First-principles data

KPuO5As (C2/c) was studied in r²SCAN+U, where its magnetic moment per atom equals 0.5 Bohr magnetons per atom. V4O5F7 (P1) was studied in r²SCAN+U, where its magnetic moment per atom equals 0.0 Bohr magnetons per atom.